Calculated properties

Ca1 Ge1 O5 Zr1 in No. 2, (100) slab, outermost layer GeO, subsurface O, from the bulk band edges; r2SCAN meta-GGA; E$_{vac}$ − E$_{VBM}$: 8.92 eV
C$_7$H$_{13}$N$_3$ in No. 2; r2SCAN+rVV10; B/G: 1.84; speed of longitudinal sound waves: 3.81 km/s; transverse acoustic velocity: 2.14 km/s; average sound speed v$_{avg}$: 2.38 km/s; Debye temperature: 362 K; glass limit of κ$_{lat}$: 1.2 W/(m K)
Al3 Au1 La1 in No. 107; r2SCAN meta-GGA; free-carrier plasma frequency: 4.2 eV; root-mean-square Fermi velocity: 0.76 ×10⁶ m/s; N(E$_F$) for both spins: 0.24 per eV per atom; λ: 0.22; λ$_{tr}$: 0.22; phonon energy at which the cumulative transport electron-phonon coupling reaches half its total: 14 meV
C$_9$H$_{12}$N$_6$O$_5$ in No. 2; r2SCAN+rVV10; V/N: 8.6 Å3/atom
Ir1 La4 in No. 64; r2SCAN meta-GGA; computed VBM–CBM gap: 0.00 eV
Mo1 Pd1 in No. 51; r2SCAN meta-GGA; number of electrons in occupied 4d states per Mo atom: 5.2; centroid of the occupied Mo 4d PDOS (E$_F$ = 0): -2.47 eV; number of electrons in occupied 4d states per Pd atom: 9.1; centroid of the occupied Pd 4d PDOS (E$_F$ = 0): -3.85 eV
B2 S4 W1 in No. 166; r2SCAN+rVV10; ρ$_{calc}$: 5.08 g/cm3; ΔE vs. competing phases: 13 meV/atom; cohesive energy E$_c$: 5.42 eV/atom
RuO$_2$(100)/cubic SrZrO$_3$(100) interface; r2SCAN+rVV10 (remark: this method failed a lab check: work of separation); work of separation: 1.27 J/m²
Nb4 Sc1 Ta3 in No. 123; PET-OMat-S (machine-learned potential); bulk modulus: 144 GPa
C$_{10}$H$_8$AgCuN$_5$O$_8$ in No. 2; r2SCAN+rVV10; average Bader volume of Ag: 21.8 Å3; average Bader volume of Cu: 9.4 Å3; average Bader volume of C: 8.3 Å3; average Bader volume of O: 15.9 Å3; average Bader volume of N: 11.5 Å3; average Bader volume of H: 4.3 Å3
Mg3 S2 Se1 in No. 71, vacancy on the Mg sublattice, at (0, 0, 0), Wyckoff 2a; r2SCAN with HSE06 band edges (remark: further charges may be stable); PL band width W(300 K) for electron capture by the -1 state: 0.46 eV
Al4B6O15 in R3, interstitial B, in the growth that favours it most; r2SCAN with HSE06 band edges (remark: further charges may be stable); defect formation energy at mid-gap: 3.69 eV
Ga2Al2N3P in Cmm2, +1.5% biaxial strain in the (001) plane, other dimensions held; r2SCAN meta-GGA; mean nearest-neighbour (NN) spacing: 2.013 angstrom; shortest bond length from P to its first coordination sphere: 2.213 angstrom; distance from phosphorus to the furthest atom in its first coordination sphere: 2.244 angstrom
Ir1 Li1 Na2 O4 in No. 10, at 300 kelvin; r2SCAN meta-GGA; κ$_L$ along a in a single 100 nm grain: 3.0 W/(m K); lattice thermal conductivity κ$_L$ of an individual 100 nm crystallite along the b axis: 11 W/(m K); lattice contribution to the thermal conductivity along c within one grain of size 100 nm: 3.3 W/(m K)
Am1 Ba1 In1 O4 in No. 14; r2SCAN meta-GGA; number of electrons in occupied 6d states per Am atom: 1.2; americium 6d band centre (filled states only, valence band top at zero): -4.16 eV; number of electrons in occupied 5f states per Am atom: 6.2; americium 5f band centre (filled states only, valence band top at zero): -0.89 eV; number of electrons in occupied 2p states per O atom: 5.0; oxygen 2p band centre (filled states only, valence band top at zero): -3.56 eV
F6 Hg1 Na3 in No. 146; vdW-DF-cx; ΔH$_f$: -2.14 eV/atom